When La2Ag4ZnGa3 in P-4m2 is calculated with DFT-r2SCAN, the electrons per atom (filled shells, Zn 3d) is 10, the band centre from the Fermi level (filled shells, Zn 3d) is -7.40 eV, the electrons per atom (filled shells, Ga 4s) is 1.3, the band centre from the Fermi level (filled shells, Ga 4s) is -6.37 eV, the electrons per atom (filled shells, Ga 4p) is 2.6 and the band centre from the Fermi level (filled shells, Ga 4p) is -2.21 eV.